Computed values

With r²SCAN, we obtain for BaLa3Bi4 [Pm-3m] a volume of the unit cell (8 atoms) of 309.6 Å³ and a volume per atom of 38.70 Å³.
With PET-OMat-S+D3(BJ) (machine-learned potential), we obtain for Mg4Te3S [Cm] a volume of the unit cell of 478.1 Å³ and a number of atoms in the cell of 16.
Calculations on B4PAsSb2 [R3m] with PET-OMAD-S (machine-learned potential) yield a volume of the unit cell (hexagonal axes) of 363.0 Å³, a number of atoms in the cell of 24 and a volume per atom of 15.13 Å³.
With PBEsol, we obtain for ZnHgSSe [P3m1] a volume of the unit cell (4 atoms) of 95.64 Å³ and a volume per atom of 23.91 Å³.
With PET-OMAD-S (machine-learned potential), we obtain for SrPdCdGa2 [P4/nmm] a volume of the unit cell of 212.3 Å³ and a number of atoms in the cell of 10.
With PBEsol, we obtain for InGaPAs [Pm] a volume of the unit cell of 191.1 Å³ and a number of formula units Z of 2.
With HSE12s, we obtain for Au2SbSe [R-3m] a volume of the unit cell (hexagonal axes, 12 atoms) of 259.4 Å³ and a volume per atom of 21.62 Å³.
Calculations on K2AgSb [Cmcm] with vdW-DF-cx yield a volume of the unit cell (Z = 4) of 533.4 Å³.